First-principles data

Task: estimate the r2SCAN+rVV10 result for Ge (100) (Fd-3m)/InGaSb2 (001) (P-4m2) [zincblende (100)].
Answer: shortest nearest-neighbor distance across the interface 2.43 angstrom

Task: estimate the PBEsol+DMFT result for Ta2Mo5 (space group C2/m).
Answer: maximum dynamically screened moment of a d shell in the paramagnetic state 0.067 μB, max. instantaneous d moment 1.747 μB and effective mass enhancement 1.069

Q: What does HSE06 + SOC give for electrons as charge carriers in Sc2Se3 (space group R-3)?
A: The maximum PF/τ at 300 K is 26 ×10¹⁰ W/(m K² s), the maximum PF/τ at 600 K is 37 ×10¹⁰ W/(m K² s) and the maximum PF/τ at 900 K is 42 ×10¹⁰ W/(m K² s).

Task: estimate the r²SCAN result for V4FeRu (space group P4/mmm).
Answer: magnetic transition temperature from mean-field theory (MFT) 1450 K, TCW -1800 K and total magnon bandwidth W_mag 615 meV

Q: What does r²SCAN give for rock-salt LaN (space group Fm-3m)?
A: The VB1–VB2 splitting is 0.11 eV.

Q: What does r²SCAN give for zircon-type NdVO4?
A: The formation enthalpy is -3.25 eV atom⁻¹.

Task: estimate the r²SCAN result for Au5Al2 (space group C2/c).
Answer: unscreened plasma frequency 5.99 eV, root mean square (RMS) electron velocity on the Fermi surface 9.62 ×10⁵ m/s, λ × ρ0 13.8 ×10⁻¹⁶ Ω m², ωp,min 5.73 eV, maximum Drude plasma frequency 6.39 eV and ρλ product along the best axis 12.5 ×10⁻¹⁶ Ω m²

Q: What does HSE06 + SOC give for p-type carriers in BaTeO3 (space group P21/m)?
A: The Seebeck coefficient α for a doping density of 1e+18/cm³ at 300 K is 701 uV/K, the Seebeck coefficient α for a doping density of 1e+19/cm³ at 300 K is 502 uV/K, the Seebeck coefficient α for a doping density of 1e+20/cm³ at 300 K is 304 uV/K and the Seebeck coefficient α for a doping density of 1e+21/cm³ at 300 K is 106 uV/K.

Task: estimate the HSE06 + SOC result for electrons in HgMoO4 (space group C2/c).
Answer: Seebeck coefficient α for a doping density of 1e+18/cm³ at 600 K -718 uV/K, Seebeck coefficient α for a doping density of 1e+19/cm³ at 600 K -520 uV/K, Seebeck coefficient α for a doping density of 1e+20/cm³ at 600 K -326 uV/K and Seebeck coefficient α for a doping density of 1e+21/cm³ at 600 K -154 uV/K

Task: estimate the r²SCAN result for NdAuAl (space group Pnma).
Answer: unscreened plasma frequency 3.12 eV, root mean square (RMS) electron velocity on the Fermi surface 3.35 ×10⁵ m/s, λ × ρ0 18.4 ×10⁻¹⁶ Ω m², ωp,min 2.69 eV, maximum Drude plasma frequency 3.78 eV and ρλ product along the best axis 12.5 ×10⁻¹⁶ Ω m²

Q: What does r2SCAN with HSE06 band edges give for Fe substituting for Ga in luzonite-type InGa3N4?
A: The zero-phonon line for electron capture in charge state +1 is 1.54 eV.

Task: estimate the r2SCAN with HSE06 band edges result for Y substituting for Cd in CdPdF6 (space group R-3) (remark: further charges may be stable).
Answer: no-phonon line energy for hole trapping by the defect in charge state 0 2.33 eV, structural relaxation energy after a defect of charge 0 captures a hole 0.97 eV, mean phonon energy ħω for hole capture at q = 0 54 meV, lower-bound estimate of the Huang–Rhys parameter S for hole trapping in charge state 0 18.1, classical barrier for nonradiative hole capture in charge state 0 0.48 eV and luminescence peak if a centre of charge 0 captures a hole radiatively 1.36 eV